Calculated properties

r2SCAN+U predicts that Sr2Co(SeO3)3 (space group P-1, no. 2) has an energy separation to the next valence band of the same spin of 0.06 eV.
r²SCAN gives KCoTiS3 (space group P21/m, no. 11) an energy separation to the next valence band of the same spin of 0.20 eV.
r2SCAN+U predicts that dwornikite (NiSO4·H2O) has an energy separation to the next valence band of the same spin of 0.15 eV.
r2SCAN+U+rVV10 gives Ni(NH3)2Br2 (space group C2/m, no. 12) an energy separation to the next valence band of the same spin of 0.13 eV.
r²SCAN gives Gd2ZnO4 (space group C2/m) an energy separation to the next valence band of the same spin of 0.02 eV.
r2SCAN+U+rVV10 gives MnAl2I6Cl2 (space group C2/m, no. 12) an energy separation to the next valence band of the same spin of 0.06 eV.
r²SCAN predicts that Zn2NpO2(PO4)2 (space group C2/m, no. 12) has an energy separation to the next valence band of the same spin of 0.15 eV and an energy spacing ΔE between the α- and β-spin valence-band tops of 0.18 eV.
r2SCAN+rVV10 predicts that K2PuI4Br2 (space group C2/m) has an energy separation to the next valence band of the same spin of 0.09 eV.
r2SCAN+rVV10 predicts that Ag2CuCdBr6 (space group P1, no. 1) has an energy separation to the next valence band of the same spin of 0.02 eV.
r²SCAN gives CaEuH2Cl2 (space group P4mm, no. 99) an energy separation to the next valence band of the same spin of 0.00 eV.
r2SCAN+U+rVV10 predicts that CsFe2AuBr8 (space group C2/m, no. 12) has an energy separation to the next valence band of the same spin of 0.14 eV.
r²SCAN gives Rb3Cu2MgCl9 (space group P-3m1, no. 164) an energy separation to the next valence band of the same spin of 0.13 eV.